Simulation summary

rock-salt ErSb; SevenNet-l3i5 (machine-learned potential); cell volume V: 233.4 Å³; number of atoms in the cell: 8
W4SSe7 (space group P3m1, No. 156); rev-vdW-DF2; cell volume V: 243.1 Å³; number of formula units Z: 1
strontium scandium ruthenium oxide Sr2ScRuO6 (space group P4/mmm, No. 123); DFT-PBEsol; cell volume V: 125.7 Å³; number of formula units Z: 1
intermetallic Rh2NiAg3 (space group C2/m, No. 12); r2SCAN+rVV10; cell volume V: 177.4 Å³; number of formula units Z: 2
sodium tantalum nitride NaTa3N4 (space group P-3m1, No. 164); DFT (r2SCAN); cell volume V: 89.28 Å³; number of formula units Z: 1; volume per atom: 11.16 Å³
magnesium mercury tungsten nitride MgHg2WN4 (space group I-42m, No. 121); DFT-PBEsol; cell volume V: 236.7 Å³; number of atoms in the cell: 16
tantalum manganese germanide TaMnGe (space group P-62m, No. 189); DFT-PBEsol; cell volume V (Z = 3): 125.7 Å³; volume per atom: 13.97 Å³
SnSiC4As8 (space group P-43m, No. 215); DFT (r2SCAN); cell volume V: 1081 Å³; number of formula units Z: 1
Ag4SnBi (space group F-43m); DFT-PBEsol; cell volume V: 489.5 Å³; number of formula units Z: 4
SrRuZnP (space group P4/nmm); PET-OMat-S (machine-learned potential); cell volume V: 180.1 Å³; number of atoms in the cell: 8; volume per atom: 22.51 Å³
potassium sodium aluminum oxide K2NaAlO3 (space group Cmme, No. 67); DFT (r2SCAN); cell volume V (28 atoms): 424.8 Å³
yttrium tantalum niobium oxide Y6TaNbO14 (space group C2/m, No. 12); DFT-PBEsol; cell volume V: 569.5 Å³; number of formula units Z: 2
InBAs2 (space group P-4m2, No. 115); DFT-PBE; cell volume V (Z = 1): 83.48 Å³
Sr2SnZrO6 (space group P4/mmm); PW91; cell volume V: 143.5 Å³; number of formula units Z: 1
LiAlC4N4 (space group P-43m); DFT (r2SCAN); cell volume V: 207.7 Å³; number of formula units Z: 1; volume per atom: 20.77 Å³
CuGaCl2Br2 (space group Cm, No. 8); DFT (LDA); cell volume V: 259.9 Å³; number of atoms in the cell: 12